Simulation summary

1. orthorhombic SrCuSn2Se4 [Cmcm, No. 63]: r2SCAN+rVV10 barycentre of the filled part of the Se 4p band referenced to the Fermi energy -3.03 eV
2. Lu3C2H [Immm]: DFT (r2SCAN) barycentre of the filled part of the H 1s band referenced to the Fermi energy -5.35 eV
3. orthorhombic La2PbSb [Cmcm, No. 63]: r2SCAN+rVV10 barycentre of the filled part of the Pb 6p band referenced to the Fermi energy -1.75 eV, occupation n_5s per Sb atom 1.5, barycentre of the filled part of the Sb 5s band referenced to the Fermi energy -8.80 eV, occupation n_5p per Sb atom 3.7, barycentre of the filled part of the Sb 5p band referenced to the Fermi energy -2.01 eV
4. La8Sb3Te4S [R-3m]: r2SCAN+rVV10 barycentre of the filled part of the S 3p band referenced to the Fermi energy -4.49 eV
5. PuZrAs2 [R-3m]: DFT (r2SCAN) barycentre of the filled part of the As 4s band referenced to the Fermi energy -11.25 eV, occupation n_4p per As atom 3.6, barycentre of the filled part of the As 4p band referenced to the Fermi energy -3.33 eV
6. LaMo6Se4S4 [P1]: DFT (r2SCAN) barycentre of the filled part of the Se 4p band referenced to the Fermi energy -3.56 eV, occupation n_3p per S atom 4.5, barycentre of the filled part of the S 3p band referenced to the Fermi energy -3.82 eV
7. rhombohedral ScGaTe2 [R-3m, No. 166]: r2SCAN+rVV10 barycentre of the filled part of the Te 5s band referenced to the Fermi energy -12.03 eV, occupation n_5p per Te atom 4.5, barycentre of the filled part of the Te 5p band referenced to the Fermi energy -3.55 eV
8. BaYb2Sb2 [P-3m1]: r2SCAN+rVV10 barycentre of the filled part of the Sb 5s band referenced to the Fermi energy -9.35 eV, occupation n_5p per Sb atom 4.2, barycentre of the filled part of the Sb 5p band referenced to the Fermi energy -2.45 eV